Simulation summary

| crystal | space group | case | theory | surface electron affinity χ [eV] |
|---|---|---|---|---|
| zinc silicate phase II | - | (110) slab, outermost layer O, subsurface O and Zn, from the bulk band edges | HSE06 | 4.90 |
| MgInAlF6 | P312 | (2-1-14) surface, ending in MgInAlF6 over MgInAlF6, from the bulk band edges | r2SCAN | 2.55 |
| monoclinic Sr3Al2Bi4 | C2/c | (100) slab, outermost layer Al, subsurface Bi, from the bulk band edges | r2SCAN+rVV10 | 3.37 |
| trigonal Zn2SeS | P3m1 | (01-12) slab, outermost layer a half-occupied layer of Zn, subsurface S, from the bulk band edges | r2SCAN | 3.90 |
| orthorhombic SnTeS4 | Pmn2_1 | two-dimensional crystal, 2 layers | PBEsol+D3(BJ) | 5.18 |
| rhombohedral KPO2NH | R-3 | (0001) slab, outermost layer H (out of KH), subsurface O, N, P, K (out of KH) and O, from the bulk band edges | r2SCAN | 0.89 |
| Zn2SnSiAs4 | I-42m | (110) surface, ending in half a plane of Zn over As, from the bulk band edges | r2SCAN | 4.34 |
| rhombohedral Cu3VTeS3 | R3m | (10-11) slab, outermost layer a half-occupied layer of Cu, subsurface Te, from the bulk band edges | HSE06 | 2.99 |